Calculations on SrBiFeTiO6 [P21] with r2SCAN+U yield a volume of the unit cell of 247.0 Å³ and a number of atoms in the cell of 20.
With vdW-DF, we obtain for BVO4 [I-4] a cell volume V (12 atoms) of 169.4 Å³ and a volume per atom of 14.12 Å³.
Calculations on the Nb-Co-Rh compound Nb6CoRh [Pm-3] with DFT (PBE) yield a unit cell volume (8 atoms) of 134.5 Å³ and a volume per atom of 16.81 Å³.
With hybrid DFT (HSE06), we obtain for the rubidium potassium lanthanum bromide RbK2LaBr6 [R3] a cell volume (hexagonal axes) of 1281 Å³ and a number of atoms in the cell of 30.
Calculations on the lanthanum vanadium copper oxide LaV4Cu3O12 [C2/m] with PBE+U yield a unit cell volume (40 atoms) of 419.2 Å³.
Calculations on the silver mercury gallium sulfide AgHg2GaS4 [Pmn21] with hybrid DFT (HSE06) yield a volume of the conventional unit cell of 381.8 Å³ and a number of formula units Z of 2.
With DFT (PBEsol), we obtain for the tantalum hafnium carbide TaHf2C3 [P-3m1] a unit cell volume of 70.48 Å³, a number of atoms in the cell of 6 and a volume per atom of 11.75 Å³.
Calculations on the barium mercury arsenide Ba2HgAs2 [Cmc21] with DFT (r2SCAN) yield a unit cell volume (20 atoms) of 657.6 Å³.
Calculations on HfFeGe [P-62m] with DFT (PBE) yield a unit cell volume of 138.3 Å³ and a number of formula units Z of 3.
With DFT (r2SCAN), we obtain for the magnesium palladium antimonide Mg3Pd4Sb [R-3m] a volume of the conventional unit cell (hexagonal axes) of 392.9 Å³ and a number of atoms in the cell of 24.
Calculations on the Au-Cu-Sn compound AuCu3Sn4 [C2/m] with MACE-MPA-0 (machine-learned potential) yield a cell volume of 328.4 Å³ and a number of atoms in the cell of 16.
Calculations on the calcium copper oxide CaCuO2 [P21/m] with DFT (r2SCAN) yield a cell volume of 99.55 Å³, a number of atoms in the cell of 8 and a volume per atom of 12.44 Å³.
Calculations on hexagonal close-packed metallic lead with DFT (r2SCAN) yield a cell volume (2 atoms) of 61.66 Å³.
With N12-SX, we obtain for β-silicon nitride [P63/m] a unit cell volume (14 atoms) of 143.5 Å³.
With SOGGA, we obtain for the cadmium hafnium nitride CdHfN2 [R-3m] a cell volume (hexagonal axes) of 174.8 Å³ and a number of formula units Z of 3.
With DFT (PBE), we obtain for the Au-Tl-Bi compound Au2TlBi [P-6m2] a cell volume (Z = 1) of 104.0 Å³.
With DFT (r2SCAN), we obtain for the Sr-Sc-Mg-Pt compound SrScMgPt2 [I-4m2] a volume of the unit cell (Z = 2) of 223.8 Å³ and a volume per atom of 22.38 Å³.
With DFT (r2SCAN), we obtain for the Mg-Ti-Ru-Rh compound MgTiRuRh [F-43m] a cell volume V (Z = 4) of 231.5 Å³.
Calculations on ZrPt6Cu [P4/mmm] with DFT (r2SCAN) yield a unit cell volume (8 atoms) of 122.8 Å³ and a volume per atom of 15.35 Å³.
With MACE-MPA-0 (machine-learned potential), we obtain for manganese(II) telluride [P63/mmc] a volume of the unit cell of 95.69 Å³ and a number of atoms in the cell of 4.
With PET-OMat-S (machine-learned potential), we obtain for the Ru-Cu-Al compound RuCu2Al [Fm-3m] a volume of the unit cell (Z = 4) of 207.5 Å³ and a volume per atom of 12.97 Å³.
With DFT (PBEsol), we obtain for the indium gallium aluminum phosphide In4Ga2AlP7 [R3m] a conventional cell volume (hexagonal axes, 42 atoms) of 971.0 Å³.
With WC, we obtain for Cs2AuRhF6 [Fm-3m] a unit-cell volume (Z = 4) of 675.8 Å³.
With DFT (r2SCAN), we obtain for the Mg-Au-Zn compound MgAuZn [I4mm] a cell volume V of 99.18 Å³, a number of atoms in the cell of 6 and a volume per atom of 16.53 Å³.
Calculations on the lanthanum cobalt manganese oxide La4Co3MnO12 [P-1] with r2SCAN+U yield a cell volume V of 234.4 Å³, a number of formula units Z of 1 and a volume per atom of 11.72 Å³.
Calculations on the Sc-Zr compound ScZr2 [R-3m] with DFT (r2SCAN) yield a cell volume (hexagonal axes) of 215.1 Å³ and a number of atoms in the cell of 9.
With vdW-DF-cx, we obtain for the Mo-Cd compound MoCd6 [Fm-3m] a unit cell volume (28 atoms) of 588.6 Å³ and a volume per atom of 21.02 Å³.
Calculations on 2H-molybdenum disulphide [P63/mmc] with r2SCAN+rVV10 yield a cell volume of 108.4 Å³, a number of formula units Z of 2 and a volume per atom of 18.07 Å³.
With DFT (r2SCAN), we obtain for the copper tin sulfide Cu4SnS5 [I-4m2] a conventional cell volume of 381.6 Å³ and a number of formula units Z of 2.
With MACE-MPA-0 (machine-learned potential), we obtain for the calcium silver antimonide CaAg4Sb2 [R-3m] a unit-cell volume (hexagonal axes) of 479.1 Å³ and a number of formula units Z of 3.
Calculations on CHfMoN [P3m1] with PET-OMAD-S (machine-learned potential) yield a unit-cell volume (Z = 1) of 42.79 Å³.
Calculations on the nickel gallium telluride Ni3GaTe2 [P63/mmc] with r2SCAN+rVV10 yield a volume of the unit cell of 217.1 Å³ and a number of formula units Z of 2.